First-principles data

We ran r2SCAN on LiUNbO6 (P21/c) and found that its elastic constant (C44) is 76.4 GPa, its elastic constant (C55) is 40.1 GPa, its elastic constant (C66) is 35.6 GPa, its elastic constant (C15) is 2.9 GPa, its elastic constant (C25) is -15.2 GPa and its elastic constant (C35) is -29.9 GPa.